crystal  symmetry  case  theory  remark  result
C8 Cr1 Ta4 W1 Zr2  P-1, no. 2  (001) biaxial strain, ε = +3%  PBEsol+DMFT  -  largest lasting moment of a d shell in the paramagnet 2.041 μB; largest instantaneous moment of a d shell 2.646 μB
Hg3 Ru2 Y1  P6/mmm, no. 191  -  WC  -  net moment 0.2 μB per atom
Ga2 La1 Sn1  P4/mmm, no. 123  -  r2SCAN  -  interband ε2 (0.5 eV) 60; interband ε2 (0.75 eV) 46; interband ε2 (1 eV) 36; interband ε2 (1.25 eV) 39; interband ε2 (1.5 eV) 38; interband ε2 (2 eV) 25
Ir2 Np1 P2  P4/nmm, no. 129  -  r2SCAN  -  states at the Fermi level per eV per atom of its element (Np 6d) 0.24; states at the Fermi level per eV per atom of its element (Np 5f) 0.71; states at the Fermi level per eV per atom of its element (Ir 5d) 0.16; states at the Fermi level per eV per atom of its element (P 3p) 0.099
Zr(H2PO4)(PO4)·2H2O  P21  holes  r2SCAN with spin–orbit coupling  The holes are so heavy that they may hop rather than move in bands, which the calculation assumes  Seebeck coefficient at 600 K (doping 1e+18 per cm³) 800 μV/K; Seebeck coefficient at 600 K (doping 1e+19 per cm³) 602 μV/K; Seebeck coefficient at 600 K (doping 1e+20 per cm³) 403 μV/K; Seebeck coefficient at 600 K (doping 1e+21 per cm³) 208 μV/K
lanthanum silver oxysulfide (LaAgOS)  P4bm, no. 100  -  r2SCAN with spin–orbit coupling  -  r2SCAN gap with the coupling 2.09 eV
Au4 Mg3 Y2  P-3m1, no. 164  -  r2SCAN  -  interband ε2 (3 eV) 8.0; interband ε2 (5 eV) 5.5
K3SrNp2O9  P-3m1  -  HSE06  -  sizes of the largest moments within atomic spheres (Np) 0.98 μB
Y2Cu6Al  P-3m1  -  r2SCAN  -  absorption of a small sphere in water (400 to 700 nm) 26 μm²/μm³; absorption of a small sphere in water (700 to 1350 nm) 3.1 μm²/μm³
Pt1 Rh4 Ta5  P4/mmm, no. 123  -  r2SCAN  -  volume 16 Å³ per atom
Cu2 La2 O2 S1 Te1  P4mm, no. 99  Zr(La) center, 1b position, fractional coordinates 0.5, 0.5, 0.27  r2SCAN with HSE06 band edges  further charges may be stable  zero phonon line (hole capture at charge 0) 1.68 eV; relaxation energy (hole capture at charge 0) 0.37 eV; mean phonon energy (hole capture at charge 0) 51 meV; emission peak if radiative (hole capture at charge 0) 1.31 eV
Au1 Bi2  Fm-3m, no. 225  -  r2SCAN+rVV10  -  volume 28 Å³ per atom